formula  space group  case  functional  result
Ba6RhPtAg2  P2_1/c  -  r²SCAN  volume 39.8 Å³/atom
Sc4TiN5  I4/mmm  -  r²SCAN  bulk modulus 226 GPa
LaLuNi2Al4  Amm2  -  r²SCAN  interband ε2 (0.5 eV) 45; interband ε2 (0.75 eV) 23; interband ε2 (1 eV) 29; interband ε2 (1.25 eV) 31; interband ε2 (1.5 eV) 27; interband ε2 (2 eV) 22
Cd4HgSeTe4  Cm  (010) surface plane, 6.8 Å film  r²SCAN  theoretical smallest direct gap 1.694 eV
Y6Ga2S  P21/c  -  r²SCAN  magnetisation 0.14 T; spin polarisation at Fermi level 28 %
YP5  P21/m  -  r²SCAN  field gradient Vzz (Y) 5.40 ×10²¹ V/m²; field gradient's asymmetry (Y) 0.32
CrF3  R-3c  Cr 2p3/2  r2SCAN+U  binding energy from the valence band top 577.96 eV
Na4LiVI8  Cmmm  -  r2SCAN+U+rVV10  mean Bader charge (Na) 0.86 e; mean Bader charge (Li) 0.92 e; mean Bader charge (V) 1.46 e; mean Bader charge (I) -0.73 e
Ir3Rh15Al17Ga  Cm  -  r²SCAN  lattice constant a 12.65 Å; lattice constant b 12.64 Å; lattice constant c 7.304 Å
Ga7Sn  I4/mmm  -  r²SCAN  interband ε2 (0.5 eV) 67; interband ε2 (0.75 eV) 64; interband ε2 (1 eV) 67; interband ε2 (1.25 eV) 50; interband ε2 (1.5 eV) 46; interband ε2 (2 eV) 20
Pm-3m CsHgF3(100) on Pm-3m SrTiO3(100), fit 3  -  -  r2SCAN+rVV10 with HSE06 band edges  valence offset (film less substrate) -0.935 eV; conduction offset (film less substrate) -1.94 eV
SmOBr  P4/nmm  -  r2SCAN and r2SCAN+rVV10  highest polar longitudinal frequency 573 cm-1